Calculated properties

r²SCAN predicts that cesium beryllium borate fluoride (R32) (temperature: 300 K) has a frequency ω at which the normalized cumulative κL reaches 50% of 264 1/cm and a frequency ω at which the normalized cumulative κL reaches 90% of 571 1/cm.
r²SCAN gives MgO2Zn (P3m1) (temperature: 600 K) a frequency ω at which the normalized cumulative κL reaches 50% of 98 1/cm and a frequency ω at which the normalized cumulative κL reaches 90% of 255 1/cm.
r²SCAN predicts that Ca4S3Se (P2/c) (temperature: 300 K) has a frequency ω at which the normalized cumulative κL reaches 50% of 69 1/cm and a frequency ω at which the normalized cumulative κL reaches 90% of 170 1/cm.
r²SCAN predicts that OScSe2Y (P4/nmm) (temperature: 300 K) has a frequency ω at which the normalized cumulative κL reaches 50% of 83 1/cm and a frequency ω at which the normalized cumulative κL reaches 90% of 387 1/cm.
r²SCAN predicts that tantalum(IV) oxide (I4_1/a) (temperature: 300 K) has a frequency ω at which the normalized cumulative κL reaches 50% of 65 1/cm and a frequency ω at which the normalized cumulative κL reaches 90% of 212 1/cm.
r2SCAN+rVV10 predicts that GeS3SeZr (Cmc2_1) (temperature: 300 K) has a frequency ω at which the normalized cumulative κL reaches 50% of 59 1/cm and a frequency ω at which the normalized cumulative κL reaches 90% of 135 1/cm.
r2SCAN+rVV10 predicts that Al4As3Sb (P-43m) (temperature: 300 K) has a frequency ω at which the normalized cumulative κL reaches 50% of 62 1/cm and a frequency ω at which the normalized cumulative κL reaches 90% of 115 1/cm.
r²SCAN predicts that BiLaNi (F-43m) (temperature: 300 K) has a frequency ω at which the normalized cumulative κL reaches 50% of 65 1/cm and a frequency ω at which the normalized cumulative κL reaches 90% of 91 1/cm.
r2SCAN+rVV10 gives Ba3SeS2 (Immm) (at 600 K) a frequency ω at which the normalized cumulative κL reaches 50% of 40 1/cm and a frequency ω at which the normalized cumulative κL reaches 90% of 85 1/cm.
r²SCAN gives BO4ScSr (Pnma) (temperature: 600 K) a frequency ω at which the normalized cumulative κL reaches 50% of 76 1/cm and a frequency ω at which the normalized cumulative κL reaches 90% of 230 1/cm.
r²SCAN gives Lu2Ti2O7 (C2/m) (at 300 K) a frequency ω at which the normalized cumulative κL reaches 50% of 53 1/cm and a frequency ω at which the normalized cumulative κL reaches 90% of 165 1/cm.
r²SCAN predicts that CuMg2O3 (C2/m) (at 600 K) has a frequency ω at which the normalized cumulative κL reaches 50% of 95 1/cm and a frequency ω at which the normalized cumulative κL reaches 90% of 372 1/cm.